DFT results

AgIO4 [I-42m, #121]
functional: DFT-LDA
unit-cell volume: 170.9 Å³
number of atoms in the cell: 12

B2FeNi [I-4m2, #119]
functional: GGA-PBEsol
unit-cell volume: 124.6 Å³
number of atoms in the cell: 16

Hf8Al3Pb [P422]
functional: r2SCAN meta-GGA
unit-cell volume: 250.8 Å³
number of atoms in the cell: 12

Al4CuNi2 [I4/mmm, #139]
functional: HSE06 hybrid DFT
unit-cell volume: 189.6 Å³
number of atoms in the cell: 14

Mg2Pt3Sc [P4/mmm, #123]
functional: r2SCAN meta-GGA
unit-cell volume (6 atoms): 97.61 Å³

ordered LiTa0.5Nb0.5O3 [R-3, #148]
functional: PET-MAD-S 1.6 (machine-learned potential)
unit-cell volume (hexagonal axes): 317.0 Å³
number of atoms in the cell: 30
volume per atom: 10.57 Å³

CuICl2 [P-1]
functional: r2SCAN+rVV10
unit-cell volume: 217.5 Å³
number of atoms in the cell: 8
volume per atom: 27.19 Å³

CdS4Y2 thiospinel
functional: GGA-PBEsol
unit-cell volume (Z = 8): 1380 Å³

BeIr2La2 [C2/c, #15]
functional: r2SCAN meta-GGA
unit-cell volume (Z = 4): 418.0 Å³

Cd3ZnS4 [P3m1]
functional: r2SCAN meta-GGA
unit-cell volume: 191.9 Å³
number of atoms in the cell: 8

In4Ni3 [C2/m, #12]
functional: r2SCAN meta-GGA
unit-cell volume: 250.3 Å³
number of formula units Z: 2

Fe2Ni [P-3m1]
functional: GGA-PBE
unit-cell volume: 34.59 Å³
number of atoms in the cell: 3